silver gallium disulfide in #14
functional: r²SCAN
formation enthalpy: -0.6 eV per atom
lab value: AgGaS2 (I-42d): formation enthalpy = -302.8 kJ/mol (298 K, EMF)

Rb2SrTaO3N in #7
functional: an estimate of Ce³⁺'s light (r2SCAN+U ΔSCF and a learned potential's force constants)
Ce(III) luminescence Stokes shift (est.): 0.29 eV
estimated PL linewidth of each Ce(III) doublet component at T = 300 K: 225 meV

Ce(SO4)(OH) in #14
functional: r2SCAN+U
average QTAIM charge of Ce: 2.32 e
average QTAIM charge of H: 0.59 e
average QTAIM charge of S: 4.11 e
average QTAIM charge of O: -1.40 e

C8H14B2F8N2 in #14
functional: r2SCAN+rVV10
electric field gradient V_zz at B: 0.092 ×10²¹ V/m²
η_Q(B): 0.97
B quadrupolar coupling constant C_Q (absolute value): 0.090 MHz
highest ν_NQR(B): 0.052 MHz
electric field gradient V_zz at N: -0.80 ×10²¹ V/m²
η_Q(N): 0.18

WIr2Al8 in #71
functional: r²SCAN
average QTAIM charge of W: -3.39 e
average QTAIM charge of Ir: -5.01 e
average QTAIM charge of Al: 1.68 e

Ba3Lu2Zn5O11 in #216
functional: r²SCAN
average QTAIM charge of Ba: 1.55 e
average QTAIM charge of Lu: 2.16 e
average QTAIM charge of Zn: 1.24 e
average QTAIM charge of O: -1.38 e

La3MnGaSe7 in #173
functional: r2SCAN+rVV10
Mn quadrupolar coupling constant C_Q (absolute value): 2.92 MHz
highest ν_NQR(Mn): 0.875 MHz
electric field gradient V_zz at Ga: -0.198 ×10²¹ V/m²
η_Q(Ga): 0.00
Ga quadrupolar coupling constant C_Q (absolute value): 0.821 MHz
highest ν_NQR(Ga): 0.410 MHz

Mg6BiSbN in #216, +1% biaxial strain in the (001) plane
functional: GGA-PBEsol
density of states N(E) averaged over approximately E_F ± 0.2 eV: 0.395 states/eV per atom
E_strained − E_unstrained: 0.417 meV/atom
average in-plane stress (σ_xx + σ_yy)/2 (tensile > 0): 0.315 GPa

SmNiGe2 in Cmcm
functional: r²SCAN
occupation n_5d per Sm atom: 2.3
mean energy of the filled samarium 5d states measured from the Fermi level: -2.77 eV
occupation n_3d per Ni atom: 8.9
mean energy of the filled nickel 3d states measured from the Fermi level: -2.35 eV
occupation n_4s per Ge atom: 1.4
mean energy of the filled germanium 4s states measured from the Fermi level: -9.14 eV

amorphous Y0.56Si0.44OxNy (N/(N+O) = 0.05)
functional: r²SCAN
remark: a learned potential made the glass
static relative permittivity: 11.809

HfVTa2Ge2 in #107
functional: r²SCAN
cell length a: 3.813 Å
lattice parameter c: 14.25 Å
crystallographic density D_x: 11.81 g/cm³
average distance from each atom to its closest neighbor: 2.668 Å
mean nearest-neighbour (NN) distance of vanadium for a coordination number of 5: 2.721 Å

HfNbPtS6 in #156
functional: rVV10
minimum optical phonon frequency ω_min at the Γ point (imaginary modes negative): 23.42 cm⁻¹

BaInAlF6 in #156
functional: r²SCAN
11 component of the elastic stiffness tensor in Voigt notation: 90.4 GPa
12 component of the elastic stiffness tensor in Voigt notation: 52.1 GPa
13 component of the elastic stiffness tensor in Voigt notation: 30.3 GPa
33 component of the elastic stiffness tensor in Voigt notation: 55.7 GPa
44 component of the elastic stiffness tensor in Voigt notation: 19.4 GPa
14 component of the elastic stiffness tensor in Voigt notation: -1.6 GPa

Cs3Fe2Br8 in #12
functional: HSE06
calculated band gap: 0.8 eV

double perovskite Ca2InOsO6
functional: r²SCAN
Os a-axis RMS displacement at 298 K: 0.053 Å
RMS atomic displacement (Os, b axis, 298 K): 0.051 Å
r.m.s. amplitude of thermal vibration of Os along the c-axis at T = 298 K: 0.053 Å
O a-axis RMS displacement at 298 K: 0.082 Å
RMS atomic displacement (O, b axis, 298 K): 0.082 Å
r.m.s. amplitude of thermal vibration of O along the c-axis at T = 298 K: 0.085 Å

Ca4Ir6O19 in #197
functional: r²SCAN
remark: has imaginary modes; without LO-TO splitting
highest Γ-point phonon frequency: 692 cm⁻¹

NaInSe2 in R-3m
functional: r²SCAN
net magnetic moment μ: 0.0 μB per atom

BiSc3S6 in #11
functional: r²SCAN
G: 35.7 GPa
Young modulus: 92.3 GPa
negative ratio of transverse to axial strain: 0.29
crystallographic density D_x: 4.24 g/cm³
bulk modulus: 73.3 GPa
Ranganathan–Ostoja-Starzewski anisotropy index: 0.73

Ba2SrAg3In9 in #42
functional: r²SCAN
density of states N(E) averaged over approximately E_F ± 0.4 eV: 0.411 states/eV per atom

K2NaAlO3 in #67
functional: r²SCAN
formation enthalpy: -2.2 eV per atom

V2WFe in #225
functional: HSE06
density of states N(E) averaged over approximately E_F ± 0.2 eV: 0.215 states/eV per atom
G_VRH: 126.3 GPa
E_Hill: 324.7 GPa
elastic tensor component C11: 485.4 GPa
elastic tensor component C12: 134.6 GPa
elastic tensor component C44: 101.2 GPa

Zn2TeS in #26
functional: PET-OMat-S (machine-learned potential)
orientation-averaged phonon thermal conductivity at 300 K: 9.778 W/m-K
direction-averaged lattice contribution to the thermal conductivity at 300 K with every element isotopically pure: 10.21 W/m-K

YSi3 in #63
functional: HSE06
calculated band gap: 0.0 eV

Ba3Rh3In in #63
functional: r²SCAN
electric field gradient V_zz at In: 19.8 ×10²¹ V/m²
η_Q(In): 0.70
In quadrupolar coupling constant C_Q (absolute value): 369 MHz
highest ν_NQR(In): 59.0 MHz

YBiO4 in #13, Y vacancy (V_Y), in equilibrium with the phases into which the crystal would decompose
functional: r2SCAN with HSE06 band edges
formation energy in the +2 charge state with the Fermi level at the valence band maximum: 2.10 eV
formation energy in the +1 charge state with the Fermi level at the valence band maximum: 3.10 eV
formation energy in the -1 charge state with the Fermi level at the valence band maximum: 5.90 eV
formation energy in the -2 charge state with the Fermi level at the valence band maximum: 8.22 eV
formation energy in the -3 charge state with the Fermi level at the valence band maximum: 9.86 eV

wurtzite zinc monoxide, Mo_i diffusion, charge state +4, unpaired electrons: 2
functional: RPA+ on HSE06's orbitals
remark: In r2SCAN a form with the displaced host atom further from the guest, or the host further rearranged, lies up to 0.8 eV below the lowest compact form; this method missed its lab check
E_m in the (0 0 1) plane: 1.19 eV

InSnMoO6 in #102
functional: r2SCAN+U
formation enthalpy: -2.0 eV per atom

ScGa7N8 in #8, Sc-on-Ga antisite (Sc_Ga), site 2a at 0.09 0 0.67, in the growth that favours it most
functional: r2SCAN with HSE06 band edges
formation energy ΔE_f with the Fermi level at the center of the bandgap: 0.95 eV

Mg2ScTaO6 in R3, at 300 K
functional: r²SCAN
κ_ph: 8.3 W/m-K
lattice thermal conductivity without isotope scattering: 8.4 W/m-K
lattice thermal conductivity including grain-boundary scattering (100 nm grains): 4.8 W/m-K
lattice thermal diffusivity (D_lat): 3.0 mm²/s
constant-volume heat capacity: 2.82 MJ/(m³ K)
anharmonic linewidth/frequency (heat-capacity-weighted, %): 1.5

K4Tl2S5 in #2
functional: r2SCAN+rVV10
average QTAIM charge of K: 0.82 e
average QTAIM charge of Tl: 0.87 e
average QTAIM charge of S: -1.01 e

Ge15Si3Se28S8 in #16
functional: HSEsol
volume per atom: 41 Å^3/atom

Th(SO4)(TeO3) in #14
functional: r²SCAN
effective mass of holes at an angle of 13° to [101]: 3.2 mₑ
effective mass of holes in the [10−1] direction: 5.2 mₑ
m*_h,b: 8.8 mₑ